Within DFT (PBEsol), Al3Ga2P2As3 (Cm, no. 8) is found to have a volume of the conventional unit cell (20 atoms) of 435.7 Å³.
VSn3S3Se5 (Pm, no. 6) was studied in r2SCAN+rVV10, where its unit cell volume equals 290.9 Å³ and its number of atoms in the cell equals 12.
Within r2SCAN meta-GGA, AgBiS2 (R-3m, no. 166) is found to have a cell volume V (hexagonal axes) of 267.0 Å³, a number of formula units Z of 3 and a volume per atom of 22.25 Å³.
triclinic BiTaO4 was studied in vdW-DF3-opt1, where its unit cell volume equals 322.5 Å³ and its number of atoms in the cell equals 24.
NiCuAl2 (P4/mmm, no. 123) was studied in MACE-MPA-0 (machine-learned potential), where its unit cell volume equals 49.95 Å³, its number of formula units Z equals 1 and its volume per atom equals 12.49 Å³.
Within PET-OMat-S (machine-learned potential), TiZrAg (I4mm, no. 107) is found to have a unit cell volume of 116.5 Å³, a number of atoms in the cell of 6 and a volume per atom of 19.42 Å³.
Within PET-OMat-S (machine-learned potential), La2NBi (P4/nmm, no. 129) is found to have a volume of the unit cell of 224.1 Å³ and a number of formula units Z of 2.
Within DFT (PBE), Ba2TiTaO6 (P4/mmm, no. 123) is found to have a unit cell volume of 135.6 Å³ and a number of formula units Z of 1.
Cs3Y3HgCd2Se9 (Cmcm, no. 63) was studied in r2SCAN+rVV10, where its volume of the unit cell (72 atoms) equals 2232 Å³ and its volume per atom equals 31.00 Å³.
C4Cl2F6Te (C2/c, no. 15) was studied in rVV10, where its conventional cell volume equals 878.7 Å³, its number of atoms in the cell equals 52 and its volume per atom equals 16.90 Å³.
Within MACE-MPA-0 (machine-learned potential), Na2Li4UO6 (P-3m1, no. 164) is found to have a cell volume V of 178.8 Å³, a number of atoms in the cell of 13 and a volume per atom of 13.75 Å³.
Within r2SCAN meta-GGA, CaIn7Ga (Fmm2, no. 42) is found to have a unit cell volume (Z = 4) of 915.5 Å³ and a volume per atom of 25.43 Å³.
Within DFT (PBEsol), Pb2CuTeO6 (Fm-3m, no. 225) is found to have a volume of the conventional unit cell (Z = 4) of 501.5 Å³ and a volume per atom of 12.54 Å³.
Within r2SCAN meta-GGA, Sc3N (P6_3/mmc, no. 194) is found to have a unit cell volume (Z = 2) of 145.5 Å³.
KVOBr3Cl (P1, no. 1) was studied in rVV10, where its unit-cell volume equals 176.3 Å³ and its number of atoms in the cell equals 7.
MgBe3O4 (Pna21) was studied in HSE06 hybrid DFT, where its volume of the conventional unit cell (32 atoms) equals 248.6 Å³.
Within r2SCAN meta-GGA, Mg3ZnO2S2 (C2) is found to have a volume of the unit cell of 257.2 Å³ and a number of atoms in the cell of 16.
Within DFT-LDA, Al2AsSb (P-4m2, no. 115) is found to have a conventional cell volume of 101.0 Å³, a number of formula units Z of 1 and a volume per atom of 25.25 Å³.
Within CHGNet 0.3.0 (machine-learned potential), Pb2Sb2O4BrCl (Amm2, no. 38) (remark: doubtful: it relaxed to a cell whose proportions differ from the given one's by over 8%) is found to have a unit cell volume of 423.1 Å³ and a number of atoms in the cell of 20.
Within r2SCAN meta-GGA, Ce2Pt9Al16 (Immm, no. 71) is found to have a unit cell volume of 905.6 Å³, a number of formula units Z of 2 and a volume per atom of 16.77 Å³.
Sm3AgN (Pm-3m, no. 221) was studied in r2SCAN meta-GGA, where its volume of the unit cell equals 117.9 Å³ and its number of formula units Z equals 1.
dolomite-type CaB2SnO6 was studied in PET-OMat-S (machine-learned potential), where its conventional cell volume (hexagonal axes, 30 atoms) equals 342.4 Å³.
Within r2SCAN meta-GGA, brannerite-type ThTi2O6 is found to have a unit cell volume of 232.0 Å³ and a number of atoms in the cell of 18.
AlI3 (P2_1/c, no. 14) was studied in HSE06+D3, where its cell volume V equals 619.5 Å³ and its number of formula units Z equals 4.
TiW2 (Cmmm, no. 65) was studied in r2SCAN meta-GGA, where its volume of the unit cell equals 190.8 Å³, its number of formula units Z equals 4 and its volume per atom equals 15.90 Å³.
Within DFT (PBE), Cs2Au2Hg (I4/mmm, no. 139) is found to have a unit cell volume of 519.7 Å³, a number of atoms in the cell of 10 and a volume per atom of 51.97 Å³.
Within r2SCAN meta-GGA, La4CO2S (P2/m, no. 10) is found to have a unit cell volume (Z = 1) of 160.9 Å³.
Au5In6Se12I (Fmm2, no. 42) was studied in HSEsol, where its unit cell volume equals 2781 Å³ and its number of atoms in the cell equals 96.
VCu3 (P6_3/mmc, no. 194) was studied in MACE-MPA-0 (machine-learned potential) (remark: not the ground state), where its cell volume V (8 atoms) equals 101.7 Å³ and its volume per atom equals 12.71 Å³.
LiOH·H2O (C2/m, no. 12) was studied in r2SCAN meta-GGA, where its volume of the unit cell (Z = 4) equals 180.0 Å³ and its volume per atom equals 7.500 Å³.
Within r2SCAN meta-GGA, LiScHf4Zr15O39 (P1, no. 1) is found to have a conventional cell volume of 705.0 Å³, a number of atoms in the cell of 60 and a volume per atom of 11.75 Å³.
Within r2SCAN meta-GGA, Cd2Pb2SeTe3 (Amm2, no. 38) is found to have a volume of the unit cell of 630.3 Å³, a number of atoms in the cell of 16 and a volume per atom of 39.39 Å³.